Computed values

Na₂VO(P₂O₇) [P2₁/c, monoclinic] was studied in r²SCAN+U, where its energy above the hull (EAH) equals 9 meV per atom and its density ρ equals 2.99 g/cm³.
C₁₀H₁₆ [P4̄2₁c, tetragonal] was studied in r²SCAN+rVV10, where its energy above the hull (EAH) equals 47 meV per atom, its cohesive energy Ec equals 4.55 eV atom⁻¹ and its density ρ equals 1.24 g/cm³.
Within DFT (r2SCAN), CsHgCdF6 [C2/m] is found to have an energy above the hull (EAH) of 42 meV per atom, a cohesive energy Ec of 2.91 eV atom⁻¹, a density ρ of 5.56 g/cm³ and an E_form (SOC) of -2.079 eV atom⁻¹.
ordered TlI₀.₅Cl₀.₅ [R3m, rhombohedral] was studied in r²SCAN+rVV10, where its energy above the hull (EAH) equals 46 meV per atom, its cohesive energy Ec equals 2.79 eV atom⁻¹, its density ρ equals 6.47 g/cm³ and its E_form (SOC) equals -0.838 eV atom⁻¹.
Within r²SCAN+rVV10, Ra₂H₂S [P3̄m1, trigonal] is found to have an energy above the hull (EAH) of 28 meV per atom, a cohesive energy Ec of 3.44 eV atom⁻¹, a density ρ of 5.75 g/cm³ and an E_form (SOC) of -1.224 eV atom⁻¹.
Within r²SCAN+U+rVV10, V2Br5Cl [P1] is found to have an energy above the hull (EAH) of 40 meV per atom and a density ρ of 4.01 g/cm³.
Cu₂ZnSiTe₂Se₂ [C2, monoclinic] was studied in DFT (r2SCAN), where its energy above the hull (EAH) equals 37 meV per atom, its cohesive energy Ec equals 3.28 eV atom⁻¹, its density ρ equals 5.54 g/cm³ and its E_form (SOC) equals -0.338 eV atom⁻¹.
Ca₂PtRhO₆ [C2/m, monoclinic] was studied in DFT (r2SCAN), where its energy above the hull (EAH) equals 0.0 meV per atom, its cohesive energy Ec equals 5.09 eV atom⁻¹, its density ρ equals 7.00 g/cm³ and its E_form (SOC) equals -1.866 eV atom⁻¹.
Within r²SCAN+rVV10, C₁₆H₁₄N₄O₄ [P1̄, triclinic] is found to have an energy above the hull (EAH) of 324 meV per atom, a cohesive energy Ec of 5.03 eV atom⁻¹ and a density ρ of 1.58 g/cm³.
Within r²SCAN+rVV10, C₁₂H₁₀Cl₂N₂Zn [P1̄, triclinic] is found to have an energy above the hull (EAH) of 205 meV per atom, a cohesive energy Ec of 4.96 eV atom⁻¹ and a density ρ of 1.77 g/cm³.
Within r²SCAN+rVV10, GaMo₄Te₈ [F4̄3m, cubic] is found to have an energy above the hull (EAH) of 14 meV per atom, a cohesive energy Ec of 3.93 eV atom⁻¹, a density ρ of 7.51 g/cm³ and an E_form (SOC) of -0.296 eV atom⁻¹.
Within r²SCAN+U+rVV10, Co₂SbBr₈ [C2/m, monoclinic] is found to have an energy above the hull (EAH) of 95 meV per atom, a density ρ of 4.33 g/cm³ and an E_form (SOC) of -0.512 eV atom⁻¹.